Simulation summary

crystal  symmetry  system  method  remark  result
Li4CdN2  R-3m  -  DFT (r2SCAN)  -  heat of formation -0.39 eV per atom
Au4InSb  P2/c  -  DFT (PBEsol)  -  DOS near EF (about ±0.4 eV) 0.352 states/eV per atom
AgCu2AlO4  I-42m  -  DFT (r2SCAN)  -  maximum local spin moment 0.675 μ_B
Y4O4S3  Amm2  T = 300 K  DFT (r2SCAN)  -  lattice thermal conductivity κL 7.0 W/(m·K); kL (no isotope scattering) 7.0 W/(m·K); lattice thermal conductivity at a grain size of 100 nm 5.0 W/(m·K); lattice thermal diffusivity 3.4 mm²/s; isochoric heat capacity Cv 2.06 MJ/(m³ K); heat-capacity-weighted anharmonic linewidth (% of frequency) 1.4
WHfS2Se2  P3m1  -  rev-vdW-DF2  -  atomic volume 21.3 A^3/atom
Rb2Ag4S3  C2/m  barium-on-rubidium substitution (BaRb), Wyckoff position 4i (0.31, 0, 0.16), at the chemical potential limit that most favours the defect  r2SCAN with HSE06 band edges  -  defect formation enthalpy with the Fermi energy at midgap 0.63 eV
Zr(S1−xOx)2 (x = 0.128)  P-3m1  disordered solid solution  r2SCAN+rVV10  -  atomic volume 22.2 A^3/atom
RbMgInTe2  Cmme  -  DFT-LDA  -  DOS near EF (about ±0.2 eV) 0.193 states/eV per atom
CaCuAs  P63/mmc  holes  r2SCAN+SOC  The undoped crystal's own electrons and holes change the coefficient by 10 μV/K or more up to 10¹⁹ per cm³ at 300 K, up to 10¹⁹ at 600 K and up to 10²⁰ at 900 K, and the second set's often at heavier doping and lower temperature too. Those values hang on the gap, and on giving electrons and holes the same relaxation time. r2SCAN usually makes a gap too narrow. HSE06 gives these bands a gap of 0.48 eV  (S²σ/τ)_max at room temperature 4.1 ×10¹⁰ W/(m K² s); (S²σ/τ)_max at T = 600 K 12 ×10¹⁰ W/(m K² s); (S²σ/τ)_max at T = 900 K 22 ×10¹⁰ W/(m K² s)
ScHf5Zr3  P6_3/mcm  -  DFT (r2SCAN)  -  interband contribution to ε2 at 0.5 eV 92; interband contribution to ε2 at 0.75 eV 57; interband contribution to ε2 at 1 eV 40; interband contribution to ε2 at 1.25 eV 28; interband contribution to ε2 at 1.5 eV 23; interband contribution to ε2 at 2 eV 20
Zr2CO2  P-3m1  -  DFT (r2SCAN)  -  ρ 6.26 g/cm³; cohesive energy Ec 7.43 eV per atom
RbF(100) (Fm-3m)/CuInSe2(110) (I-42d) junction  -  -  r2SCAN+rVV10  -  work of separation W_sep 0.327 J/m2; smallest cross-interface atomic separation 2.09 angstrom; interfacial dipole -1.62 eV
BaPd2P2  I4/mmm  spin-orbit: if heavy  isotropic Eliashberg theory in r2SCAN  -  superconducting transition temperature from isotropic Eliashberg theory 6.4 K
Ba2YV2F11  P3_2  -  hybrid DFT (HSE06)  -  calculated min. direct gap 3.68 eV
Ag4BiF7  C2/m  -  r2SCAN+rVV10  -  ρ 7.04 g/cm³
Sr2(HF)2(HF2)2(PF6)F  P4_122  -  r2SCAN shifted to the HSE06 gap  -  no(589 nm) 1.37; refractive index at 589 nm for light polarized along c 1.39